First-principles data

## Gd3MgPdCd2Ga2 [Amm2]
r2SCAN meta-GGA results
resistivity–mean free path product along the worst axis: 32.6 ×10⁻¹⁶ Ω m²
transport spin polarization Pt: -15 %

## Sr2Pt3InSi4 [P-4m2]
r2SCAN meta-GGA results
bulk modulus K: 114 GPa

## AgCd2GaS4 [Pmn21], holes
r2SCAN + SOC results
largest ratio of power factor to scattering time at 300 K: 7.9 ×10¹⁰ W/(m K² s)
largest ratio of power factor to scattering time at 600 K: 19 ×10¹⁰ W/(m K² s)
largest ratio of power factor to scattering time at 900 K: 26 ×10¹⁰ W/(m K² s)

## zirconium triselenide (ZrSe3) [Cmcm]
r2SCAN+rVV10 results
energy of exfoliation: 18.1 meV/Å^2
per-atom exfoliation energy: 46 meV atom⁻¹
interlayer binding energy for an energetically more favourable stacking: 20.5 meV/Å^2
monolayer E_vac − E_VBM: 5.64 eV